DFT results

compound & space group & system & functional & remark & result \\
\hline
In7Pb5 & Pmm2 & - & DFT-PBEsol & - & volume 27.7 Å³ per atom \\
orthorhombic Nb1 O4 V1 & C222$_{1}$, orthorhombic & - & r2SCAN+U & - & field gradient Vzz (Nb) -4.95 ×10²¹ V/m²; field gradient's asymmetry (Nb) 0.10; quadrupole coupling size (Nb) 38.3 MHz; highest NQR line (Nb) 6.38 MHz; field gradient Vzz (V) -5.59 ×10²¹ V/m²; field gradient's asymmetry (V) 0.52 \\
tetragonal Ga6 Gd1 & P4/nbm, tetragonal & - & DFT-r2SCAN & has imaginary modes & most imaginary phonon frequency -28 cm-1; highest phonon frequency 264 cm-1 \\
orthorhombic Ag1 Al2 Cu2 Rh3 & Pmmm, orthorhombic & -0.8% uniaxial strain along [010] & DFT-r2SCAN & - & calculated band gap 0.00 eV \\
hexagonal As4 Co6 Zn1 & P$\bar{6}$m2, hexagonal & - & r2SCAN with spin–orbit coupling & - & spin magnetisation 0.23 T \\
orthorhombic Al3 Ga1 N4 & Pmn2$_{1}$, orthorhombic & $\mathrm{Mg_{Ga}}$ defect & r2SCAN with HSE06 band edges & further charges may be stable & zero phonon line (electron capture at charge 0) 4.05 eV; relaxation energy (electron capture at charge 0) 0.62 eV; mean phonon energy (electron capture at charge 0) 74 meV; lower bound on the Huang Rhys factor (electron capture at charge 0) 8.3; classical barrier to nonradiative capture (electron capture at charge 0) 4.78 eV; emission peak if radiative (electron capture at charge 0) 3.43 eV \\
alpha-Ti & P6$_{3}$/mmc, hexagonal & -1.2% biaxial strain in the (10-10) plane & PET-MAD-S 1.6 (machine-learned potential) & - & energy relative to the unstrained cell 1.619 meV/atom; mean in-plane stress, positive in tension -1.166 GPa \\
monoclinic Hf2 S6 Ti1 & C2/m, monoclinic & $\mathrm{Nb_{Hf}}$ defect, in the growth that favours it most & r2SCAN+rVV10 with HSE06 band edges & - & formation energy with Fermi level at valence band top (charge +1) -0.31 eV; formation energy with Fermi level at valence band top (charge 0) 0.56 eV \\
BiMnVO5 & P-1 & (113) surface, ending in Bi0.5O (out of BiMnVO5) over half a plane of BiMnVO5, Bi0.5MnVO4 (out of BiMnVO5) and BiMnVO5, from the bulk band edges & r2SCAN+U & - & surface ionization energy 5.65 eV \\
orthorhombic Si1 Sr2 Zn1 & Amm2, orthorhombic & - & HSEsol & - & lowest optical phonon at the zone centre (negative if imaginary) 96.24 cm⁻¹ \\
monoclinic Bi5 Fe2 O12 & C2/m, monoclinic & - & DFT-HSE06 & - & calculated band gap 0.62 eV \\
cubic H1 S1 Sc1 & P2$_{1}$3, cubic & - & DFT-HSE06 & - & calculated least direct gap 3.40 eV \\
LaY3O6 & R3 & Hf substituting for La, 1 in 4 & RS-DDH & - & calculated widest gap near the Fermi level 4.716 eV; calculated gap between filled and empty levels 1.505 eV; net spin moment of the cell 1 μB; largest spin moment on one atom 0.203 μB \\
Fm-3m Ag(110) on C2/m AlWO4(20-1) & - & - & r2SCAN+rVV10 & - & shortest distance across 2.19 Å; interface dipole -1.35 eV \\
monoclinic K1 Se2 Sn1 Tl1 & C2/m, monoclinic & - & r2SCAN+rVV10 & - & mean Bader charge (K) 0.80 e; mean Bader charge (Tl) 0.47 e; mean Bader charge (Sn) 0.70 e; mean Bader charge (Se) -0.99 e \\
monoclinic Al1 Ca2 O6 Sb1 & P2$_{1}$/c, monoclinic & (010) surface plane, terminated by 2 O, with Ca beneath & DFT-r2SCAN & - & filled surface states above valence top 0.97 eV; empty surface states below conduction bottom 0.98 eV; tensile surface stress averaged over directions 0.9 N/m \\
tetragonal Al1 Ga3 Ni4 & P4/mmm, tetragonal & - & DFT-r2SCAN & - & resistivity times mean free path along worst axis 8.17 ×10⁻¹⁶ Ω m² \\
hexagonal Fe6 Ge6 U1 & P6/mmm, hexagonal & - & SevenNet-l3i5 (machine-learned potential) & - & elastic constant C44 31.73 GPa; Poisson's ratio (Hill average) 0.365; longitudinal speed of sound in a polycrystal 4.766 km/s; transverse speed of sound in a polycrystal 2.194 km/s; elastic Debye temperature 303.9 K \\
rhombohedral Ag1 Ni1 Sr1 Zn1 & R3m, rhombohedral & - & DFT-PBEsol & - & lowest optical phonon at the zone centre (negative if imaginary) 52.87 cm⁻¹ \\
PbIBr & Pnma & interstitial I, in the growth that favours it most & r2SCAN+rVV10 with HSE06 band edges & further charges may be stable & formation energy with Fermi level at valence band top (charge +3) 0.90 eV; formation energy with Fermi level at valence band top (charge +2) 0.99 eV; formation energy with Fermi level at valence band top (charge +1) 1.36 eV; formation energy with Fermi level at valence band top (charge 0) 3.69 eV; formation energy with Fermi level at valence band top (charge -1) 5.29 eV \\
monoclinic I2 Pb3 Po2 & C2/m, monoclinic & - & r2SCAN+rVV10 & - & energy above hull 24 meV/atom; cohesive energy 2.92 eV/atom; density 7.77 g/cm³; formation energy with spin-orbit coupling -0.375 eV/atom \\
orthorhombic Na2 Pt1 S2 & Cmc2$_{1}$, orthorhombic & at 300 K & DFT-r2SCAN & - & median speed (heat carriers along the worst direction) 1.3 km/s; median lifetime (heat carriers along the worst direction) 10 ps \\
largely disordered LuRe on amorphous HfO2 with 4.5 O/nm² between them & - & - & DFT-r2SCAN & a learned potential made the glass; this method failed its lab check & effective work function 3.372 eV \\
tetragonal Ge2 Mg1 Pd1 Sr1 & I$\bar{4}$m2, tetragonal & +4.5% shear strain between [100] and [001] & HSE03 & - & density of states within about 0.2 eV of the Fermi level 0.290 states/eV per atom; energy relative to the unstrained cell 6.937 meV/atom; shear stress 2.291 GPa \\
triclinic LiC$_{5}$H$_{3}$O$_{4}$N$_{2}$·H$_{2}$O & P1, triclinic & - & r2SCAN and r2SCAN+rVV10 & - & electronic permittivity 2.69; ionic permittivity 1.35; refractive index 1.64; birefringence 0.339; reflectance below the gap 0.059; electronic polarisability 14.1 Å³ per formula unit \\
orthorhombic Ir3 Pt3 Ti2 & Pmmm, orthorhombic & - & DFT-r2SCAN & - & permittivity at 633 nm (ε1) 22; permittivity at 633 nm (ε2) 47 \\
trigonal Ag2 C1 O3 & P31c, trigonal & - & DFT-r2SCAN & - & electrons per atom (filled shells, Ag 4d) 9.9; band centre from the valence band top (filled shells, Ag 4d) -2.66 eV; electrons per atom (filled shells, C 2p) 1.4; band centre from the valence band top (filled shells, C 2p) -7.41 eV; electrons per atom (filled shells, O 2p) 4.8; band centre from the valence band top (filled shells, O 2p) -4.74 eV \\
monoclinic As1 Ir1 Sb1 & P2$_{1}$/c, monoclinic & - & HSE06 with spin–orbit coupling & - & undoped Seebeck coefficient (best conducting, 600 K) 636 μV/K; undoped Seebeck coefficient (best conducting, 900 K) 443 μV/K; undoped Seebeck coefficient (second, 600 K) 416 μV/K; undoped Seebeck coefficient (second, 900 K) 311 μV/K; undoped Seebeck coefficient (third, 900 K) -58 μV/K \\
C14H10N4O3 & P-1 & - & r2SCAN+rVV10 & - & distance to the next valence band 0.18 eV \\
cubic O6 Ra2 Sn1 Zr1 & Fm$\bar{3}$m, cubic & +2% biaxial strain in the (001) plane & PET-MAD-S 1.6 (machine-learned potential) & - & energy relative to the unstrained cell 10.67 meV/atom; mean in-plane stress, positive in tension 5.489 GPa \\
Ti7Bi & I4/mmm & -1.5% biaxial strain in the (110) plane & DFT (LDA) & - & density of states within about 0.2 eV of the Fermi level 1.388 states/eV per atom \\
orthorhombic As1 Hf1 S1 & Immm, orthorhombic & - & DFT-r2SCAN & - & band centre from the Fermi level (filled shells, S 3p) -3.72 eV \\